Calculated properties

Within DFT-PBE, matlockite-type barium hydride chloride is found to have a volume of the conventional unit cell (6 atoms) of 142.2 Å³.
Within DFT (LDA), VPb [No. 198] is found to have a volume of the conventional unit cell (8 atoms) of 145.4 Å³.
Within DFT-r2SCAN, zavaritskite (bismuth oxyfluoride) is found to have a unit-cell volume (Z = 2) of 91.26 Å³ and a volume per atom of 15.21 Å³.
LaZrNO2 [I212121] was studied in r2SCAN+D3(BJ), where its unit cell volume (20 atoms) equals 280.9 Å³.
ordered AuAlSe$_{0.5}$S$_{1.5}$ [No. 8] was studied in DFT-PBEsol, where its unit cell volume equals 370.3 Å³, its number of atoms in the cell equals 16 and its volume per atom equals 23.14 Å³.
β-sodium azide was studied in DFT-PBEsol, where its unit cell volume (hexagonal axes, Z = 3) equals 174.8 Å³.
W$_2$MoAl [No. 131] was studied in EAM (force field), where its cell volume (Z = 2) equals 133.4 Å³ and its volume per atom equals 16.67 Å³.
Within DFT-PBE, YSi [Pm-3m] is found to have a volume of the unit cell (2 atoms) of 44.18 Å³.
Within r2SCAN+D3(BJ), Ga5P3As2 [R3m] is found to have a unit cell volume (hexagonal axes) of 628.1 Å³, a number of formula units Z of 3 and a volume per atom of 20.94 Å³.
Within DFT-r2SCAN, CsCdH$_3$ [No. 221] is found to have a unit cell volume of 79.61 Å³, a number of atoms in the cell of 5 and a volume per atom of 15.92 Å³.
iron chromite [No. 227] was studied in DFT-r2SCAN, where its volume of the unit cell equals 581.9 Å³ and its number of atoms in the cell equals 56.
Within MACE-MPA-0 (machine-learned potential), hcp magnesium is found to have a volume of the unit cell of 45.51 Å³, a number of atoms in the cell of 2 and a volume per atom of 22.76 Å³.
Within DFT-PBE, LiGdCl4 [I41/a] is found to have a unit cell volume of 563.8 Å³, a number of atoms in the cell of 24 and a volume per atom of 23.49 Å³.
GeSi$_2$N$_4$ [No. 6] was studied in PET-OMat-S (machine-learned potential), where its cell volume V (14 atoms) equals 158.1 Å³ and its volume per atom equals 11.29 Å³.
Within r2SCAN+U, Cs$_2$Ga$_2$U$_3$O$_{13}$ [No. 166] is found to have a volume of the conventional unit cell (hexagonal axes) of 1076 Å³ and a number of atoms in the cell of 60.
Ca$_2$Al$_3$Si [No. 191] was studied in DFT-r2SCAN, where its unit-cell volume (12 atoms) equals 286.0 Å³ and its volume per atom equals 23.83 Å³.
Within rev-vdW-DF2, Pt$_3$Cd [No. 123] is found to have a volume of the unit cell (4 atoms) of 64.67 Å³.
AgCu$_3$Sn$_3$ [No. 107] was studied in DFT-PBEsol, where its volume of the conventional unit cell equals 251.7 Å³, its number of formula units Z equals 2 and its volume per atom equals 17.98 Å³.
Within r2SCAN+rVV10, MgTi$_2$Te$_4$ [No. 227] is found to have a unit cell volume (56 atoms) of 1632 Å³.
ilmenite-type magnesium metagermanate was studied in DFT-r2SCAN, where its conventional cell volume (hexagonal axes) equals 291.0 Å³ and its number of formula units Z equals 6.
Within DFT-r2SCAN, Zr4MgSn [I422] is found to have a unit cell volume of 272.4 Å³ and a number of formula units Z of 2.
Within r2SCAN+U, CrTiTaO$_6$ [No. 102] is found to have a volume of the conventional unit cell (Z = 2) of 193.1 Å³ and a volume per atom of 10.73 Å³.
Within DFT-r2SCAN, Ni3Fe5AlCr3O15N [Cm] is found to have a volume of the unit cell of 564.5 Å³, a number of atoms in the cell of 56 and a volume per atom of 10.08 Å³.
Within r2SCAN+rVV10, C4H14N3O12S2Tb [P-1] is found to have a volume of the conventional unit cell (72 atoms) of 748.1 Å³.